PBEsol predicts that ZnCsP [P63/mmc, no. 194] has a unit-cell volume of 164.5 Å³ and a number of formula units Z of 2.
r²SCAN gives Ti3Cu3O8 [P4332, no. 212] a unit-cell volume (56 atoms) of 600.3 Å³.
r²SCAN gives Nb3In [P4/mmm] a unit-cell volume (4 atoms) of 75.40 Å³ and a volume per atom of 18.85 Å³.
r²SCAN gives Ag2CaO4 [I41/a, no. 88] a unit-cell volume of 354.5 Å³ and a number of atoms in the cell of 28.
RPBE predicts that ordered Al0.5Ga0.5P [R3m, no. 160] has a unit-cell volume (hexagonal axes, 12 atoms) of 258.0 Å³.
r²SCAN gives GaInSSe2 [Cc, no. 9] a unit-cell volume of 530.8 Å³, a number of formula units Z of 4 and a volume per atom of 26.54 Å³.
r²SCAN+U predicts that NiAgF3 [Cmcm, no. 63] has a unit-cell volume (Z = 4) of 241.4 Å³ and a volume per atom of 12.07 Å³.
PBE predicts that CrWO6 [P4/mmm, no. 123] has a unit-cell volume of 105.1 Å³ and a number of formula units Z of 1.
PBEsol gives CuSrBaO2Se [I4/mmm, no. 139] a unit-cell volume of 443.4 Å³, a number of formula units Z of 4 and a volume per atom of 18.47 Å³.
r²SCAN+D3(BJ) predicts that Hf4O4TeS3 [I4mm, no. 107] has a unit-cell volume of 395.3 Å³ and a number of formula units Z of 2.
r²SCAN gives Ti3Sc2YB12 [P6mm, no. 183] a unit-cell volume (Z = 1) of 171.7 Å³.
PBEsol predicts that Al2Th2C3 [C2/m, no. 12] has a unit-cell volume of 216.0 Å³ and a number of atoms in the cell of 14.
HSE12s predicts that Sc3Cu2Hg [P4/mmm] has a unit-cell volume of 113.4 Å³ and a number of atoms in the cell of 6.
HISS gives AgPd3Fe [Cmcm, no. 63] (remark: doubtful: it relaxed to a cell whose proportions differ from the given one's by over 8%) a unit-cell volume (Z = 4) of 310.0 Å³ and a volume per atom of 15.50 Å³.
PBE predicts that Cd5STe4 [Cm, no. 8] has a unit-cell volume of 681.8 Å³ and a number of formula units Z of 2.
MACE-MPA-0 (machine-learned potential) gives AgNi3 [Pmm2, no. 25] a unit-cell volume of 50.74 Å³ and a number of atoms in the cell of 4.
r²SCAN+rVV10 gives Ba4N2HI [R-3m, no. 166] a unit-cell volume (hexagonal axes) of 655.9 Å³ and a number of formula units Z of 3.
LDA gives fluorite-type Al2Pt a unit-cell volume of 201.9 Å³ and a number of atoms in the cell of 12.
r²SCAN+rVV10 predicts that SnCeCl6 [P-31c, no. 163] has a unit-cell volume of 464.0 Å³ and a number of formula units Z of 2.
LDA gives InGeS3 [C2/m, no. 12] a unit-cell volume of 428.8 Å³ and a number of atoms in the cell of 20.
LDA gives Hg2SSe [P3m1, no. 156] a unit-cell volume of 105.2 Å³ and a number of formula units Z of 1.
SevenNet-l3i5 (machine-learned potential) gives Ba2MoZnN [P4/mmm] a unit-cell volume of 126.0 Å³ and a number of atoms in the cell of 5.
PBEsol predicts that ordered Hf0.5Ti0.5SiGe [P2, no. 3] has a unit-cell volume (12 atoms) of 187.4 Å³ and a volume per atom of 15.62 Å³.
r²SCAN predicts that Sr3Ga2Si2 [Immm] has a unit-cell volume (14 atoms) of 377.3 Å³ and a volume per atom of 26.95 Å³.
r²SCAN+D3(BJ) predicts that SiSe2 [Ibam, no. 72] has a unit-cell volume of 336.1 Å³ and a number of formula units Z of 4.
HSE06+D3 predicts that PtTeO3 [Pnma] has a unit-cell volume (Z = 4) of 275.0 Å³.
MACE-MPA-0 (machine-learned potential) predicts that Bi2CaO6 [P-31m, no. 162] has a unit-cell volume of 138.6 Å³ and a number of formula units Z of 1.
CHGNet 0.3.0 (machine-learned potential) predicts that MgS [P63mc, no. 186] has a unit-cell volume of 369.2 Å³ and a number of atoms in the cell of 16.
PBEsol+D3 predicts that Zn3SeTe2 [P3m1, no. 156] has a unit-cell volume of 157.4 Å³ and a number of atoms in the cell of 6.
r²SCAN predicts that Mn3ScHf2Ge3 [Amm2, no. 38] has a unit-cell volume (18 atoms) of 302.8 Å³.
r²SCAN predicts that Ga2InSb3 [I-4m2, no. 119] has a unit-cell volume of 370.9 Å³ and a number of formula units Z of 2.
r²SCAN predicts that AlScO3 [R32, no. 155] has a unit-cell volume (hexagonal axes, 30 atoms) of 301.8 Å³.